Simulation summary

[r2SCAN+U+rVV10] mercury iron chloride HgFeCl2 (C2/m, No. 12): electron mass (along b) = 0.80 m_e, electron mass (along a) = 5.8 m_e
[r2SCAN+rVV10] K2Cs2SI2 (I4/mmm, No. 139): electron mass (in the ab plane) = 0.38 m_e, electron mass (along c) = 0.46 m_e
[r2SCAN+rVV10] C14H16N2 (P21/c, No. 14): electron mass (at 32° from the normal to the bc plane) = 2.8 m_e, electron mass (along b) = 4.5 m_e, electron mass (at 7° from [101]) = 5.1 m_e
[r2SCAN+rVV10] Cs5HBr4 (I4/mmm, No. 139): electron mass (in the ab plane) = 0.41 m_e, electron mass (along c) = 3.7 m_e
[r²SCAN] lead cadmium sulfide PbCdS2 (R-3m, No. 166): electron mass (in the ab plane) = 0.28 m_e, electron mass (along c) = 0.20 m_e
[r²SCAN] calcium platinum oxide Ca2PtO4 (Imma, No. 74): electron mass (along a) = 0.70 m_e, electron mass (along b) = 1.5 m_e, electron mass (along c) = 4.0 m_e
[r2SCAN+rVV10] RbGe3As3 (Pnma, No. 62): electron mass (along b) = 0.15 m_e, electron mass (along a) = 1.1 m_e, electron mass (along c) = 1.3 m_e
[r2SCAN+U] VHg3Te2F6 (C2/m, No. 12): electron mass (along b) = 6.0 m_e, electron mass (at 20° from [10−1]) = 8.2 m_e, electron mass (at 28° from [101]) = 16 m_e